Calculations on Mn10B4GaGe [I422, no. 97] with SCAN+rVV10 (remark: another spin order may be lower) yield a net magnetic moment of 20.77 μB/formula unit.
With r2SCAN+U, we obtain for CsSr2PuO5 [Immm, no. 71] a net magnetic moment of 0.00 μB/formula unit.
Calculations on AlGeTe [R-3m, no. 166] with r2SCAN+D4 yield a net magnetic moment of 0.00 μB/formula unit.
With BEEF-vdW, we obtain for Ni4CoCu3O8 [R-3m, no. 166] (remark: doubtful; another spin order may be lower) a net magnetic moment of 2.23 μB/formula unit.
With optB86b-vdW, we obtain for SiTe [P63mc] a net magnetic moment of 0.00 μB/formula unit.
With r2SCAN+U, we obtain for GdTiSbO6 [P312, no. 149] (remark: the magnetic order is undecided) a net magnetic moment of 7.00 μB/formula unit.
Calculations on Rb2RuClBr5 [I4mm, no. 107] with vdW-DF2 (remark: another spin order may be lower) yield a net magnetic moment of 2.00 μB/formula unit.
With r2SCAN+rVV10, we obtain for Nb2SiTe2 [R3m, no. 160] a net magnetic moment of 0.00 μB/formula unit.
With r²SCAN, we obtain for GdRhAl4Si2 [P4/mmm, no. 123] (remark: the magnetic order is undecided) a net magnetic moment of 7.00 μB/formula unit.
With HSE, we obtain for Sr4WO7 [P21, no. 4] a net magnetic moment of 0.00 μB/formula unit.
Calculations on MnPt [P4/mmm, no. 123] with r²SCAN (remark: not the ground state) yield a net magnetic moment of 4.54 μB/formula unit.
With r²SCAN, we obtain for Co4Be [P-3m1] a net magnetic moment of 0.00 μB/formula unit.
Calculations on LiNdHoIn [F-43m] with r²SCAN (remark: 4f moments left out; the magnetic order is undecided) yield a net magnetic moment of 0.31 μB/formula unit.
With r²SCAN, we obtain for TiVMoB7 [P2/m] a net magnetic moment of 0.00 μB/formula unit.
With r2SCAN+rVV10, we obtain for Rb3BiPu3S8 [R-3m, no. 166] a net magnetic moment of 14.00 μB/formula unit.
With r2SCAN+rVV10, we obtain for AlNbIrTe5 [P21/m, no. 11] a net magnetic moment of 0.00 μB/formula unit.
Calculations on Zr2PdMn3Al2 [P3m1, no. 156] with r2SCAN+rVV10 (remark: another spin order may be lower) yield a net magnetic moment of 10.02 μB/formula unit.
With GGA-PBEsol, we obtain for FeCoB2 [P21/m, no. 11] (remark: other calculations of this phase find no net moment) a net magnetic moment of 1.0 μB/formula unit.
With GGA-PBE, we obtain for hexagonal TaSi2 a net magnetic moment of 0.00 μB/formula unit.
Calculations on LaZnO2F [Pnma, no. 62] with HSE yield a net magnetic moment of 0.00 μB/formula unit.
With r2SCAN+D4, we obtain for Ta2Sb3S4 [P21/m, no. 11] a net magnetic moment of 0.00 μB/formula unit.
With optB86b-vdW, we obtain for TaNbS [P4/nmm] a net magnetic moment of 0.00 μB/formula unit.
Calculations on Mo4CoPtNi2 [P4/mmm] with BLYP (remark: another spin order may be lower) yield a net magnetic moment of 1.23 μB/formula unit.
Calculations on GePN3 [P21, no. 4] with r²SCAN yield a net magnetic moment of 0.00 μB/formula unit.